First-principles data

compound & space group & theory & result & measured \\
\hline
Fe2CoGe & F-43m & r²SCAN & energy above the hull (EAH) 47 meV atom⁻¹; cohesive energy (E$_{coh}$) 4.58 eV/atom; DOS at the Fermi level 0.67 per eV per atom; unenhanced Sommerfeld coefficient γ 6.36 mJ/(mol K²); mass per unit volume 8.76 g/cm3 & - \\
Ga$_{3}$ZnAg$_{4}$Sr$_{2}$ & P-4m2 & r²SCAN & energy above the hull (EAH) 57 meV atom⁻¹; cohesive energy (E$_{coh}$) 2.79 eV/atom; DOS at the Fermi level 0.53 per eV per atom; unenhanced Sommerfeld coefficient γ 12.5 mJ/(mol K²); mass per unit volume 6.71 g/cm3 & - \\
PdTa$_{2}$Hf$_{2}$ & I4/mmm & r²SCAN & energy above the hull (EAH) 25 meV atom⁻¹; cohesive energy (E$_{coh}$) 6.84 eV/atom; DOS at the Fermi level 0.80 per eV per atom; unenhanced Sommerfeld coefficient γ 9.45 mJ/(mol K²); mass per unit volume 14.7 g/cm3; E$_{form}$ (SOC) -0.288 eV/atom & - \\
protactinium diantimonide (PaSb2) & P4/nmm & r²SCAN+rVV10 & energy above the hull (EAH) 0.0 meV atom⁻¹; cohesive energy (E$_{coh}$) 4.78 eV/atom; DOS at the Fermi level 0.78 per eV per atom; unenhanced Sommerfeld coefficient γ 5.52 mJ/(mol K²); mass per unit volume 9.72 g/cm3; E$_{form}$ (SOC) -0.665 eV/atom & - \\
InZnAg$_{2}$Sc$_{4}$ & R-3m & r²SCAN & energy above the hull (EAH) 17 meV atom⁻¹; cohesive energy (E$_{coh}$) 3.59 eV/atom; DOS at the Fermi level 0.66 per eV per atom; unenhanced Sommerfeld coefficient γ 12.48 mJ/(mol K²); mass per unit volume 5.90 g/cm3 & - \\
Ni2RhTe6 & P-31m & r²SCAN+rVV10 & energy above the hull (EAH) 0.0 meV atom⁻¹; cohesive energy (E$_{coh}$) 3.73 eV/atom; DOS at the Fermi level 0.40 per eV per atom; unenhanced Sommerfeld coefficient γ 8.37 mJ/(mol K²); mass per unit volume 7.84 g/cm3; E$_{form}$ (SOC) -0.319 eV/atom & - \\
Al$_{2}$RhSc & Cmcm & r²SCAN & energy above the hull (EAH) 52 meV atom⁻¹; cohesive energy (E$_{coh}$) 5.03 eV/atom; DOS at the Fermi level 0.58 per eV per atom; unenhanced Sommerfeld coefficient γ 5.48 mJ/(mol K²); mass per unit volume 4.93 g/cm3 & - \\
RhCa$_{2}$Sr & Cmcm & r²SCAN & energy above the hull (EAH) 26 meV atom⁻¹; cohesive energy (E$_{coh}$) 3.11 eV/atom; DOS at the Fermi level 0.59 per eV per atom; unenhanced Sommerfeld coefficient γ 5.52 mJ/(mol K²); mass per unit volume 3.50 g/cm3 & - \\
Y$_{8}$CAs$_{4}$S$_{3}$ & R-3m & r²SCAN & energy above the hull (EAH) 61 meV atom⁻¹; cohesive energy (E$_{coh}$) 5.65 eV/atom; DOS at the Fermi level 0.21 per eV per atom; unenhanced Sommerfeld coefficient γ 7.7 mJ/(mol K²); mass per unit volume 5.20 g/cm3 & - \\
Ta3RuAl2C & Fd-3m & r²SCAN & energy above the hull (EAH) 0.0 meV atom⁻¹; cohesive energy (E$_{coh}$) 7.13 eV/atom; DOS at the Fermi level 0.29 per eV per atom; unenhanced Sommerfeld coefficient γ 4.76 mJ/(mol K²); mass per unit volume 11.85 g/cm3; E$_{form}$ (SOC) -0.713 eV/atom & - \\
MoVC & P3m1 & r²SCAN & energy above the hull (EAH) 72 meV atom⁻¹; cohesive energy (E$_{coh}$) 6.33 eV/atom; DOS at the Fermi level 0.47 per eV per atom; unenhanced Sommerfeld coefficient γ 3.33 mJ/(mol K²); mass per unit volume 7.57 g/cm3 & MoVC (hexagonal): Sommerfeld coefficient = 3.15 mJ/(mol K²) (low-temperature specific heat) \\
La2FeN2 & I4/mmm & r²SCAN & energy above the hull (EAH) 26 meV atom⁻¹; cohesive energy (E$_{coh}$) 5.62 eV/atom; DOS at the Fermi level 0.22 per eV per atom; unenhanced Sommerfeld coefficient γ 2.65 mJ/(mol K²); mass per unit volume 6.82 g/cm3 & - \\
In$_{2}$Mg$_{3}$Y & C2/m & r²SCAN & energy above the hull (EAH) 52 meV atom⁻¹; cohesive energy (E$_{coh}$) 2.63 eV/atom; DOS at the Fermi level 0.32 per eV per atom; unenhanced Sommerfeld coefficient γ 4.56 mJ/(mol K²); mass per unit volume 4.51 g/cm3 & - \\
Ir$_{3}$RuFe & C2/m & r²SCAN & energy above the hull (EAH) 60 meV atom⁻¹; cohesive energy (E$_{coh}$) 6.51 eV/atom; DOS at the Fermi level 0.79 per eV per atom; unenhanced Sommerfeld coefficient γ 9.35 mJ/(mol K²); mass per unit volume 17.8 g/cm3; E$_{form}$ (SOC) -0.050 eV/atom & - \\
Pt$_{3}$CrY$_{2}$Si$_{4}$ & P-4m2 & r²SCAN & energy above the hull (EAH) 0.0 meV atom⁻¹; cohesive energy (E$_{coh}$) 5.79 eV/atom; DOS at the Fermi level 0.29 per eV per atom; unenhanced Sommerfeld coefficient γ 6.7 mJ/(mol K²); mass per unit volume 9.03 g/cm3; E$_{form}$ (SOC) -1.042 eV/atom & - \\
Cr$_{4}$GeC$_{2}$As & P-6m2 & r²SCAN & energy above the hull (EAH) 43 meV atom⁻¹; cohesive energy (E$_{coh}$) 4.57 eV/atom; DOS at the Fermi level 0.54 per eV per atom; unenhanced Sommerfeld coefficient γ 10.24 mJ/(mol K²); mass per unit volume 6.60 g/cm3 & - \\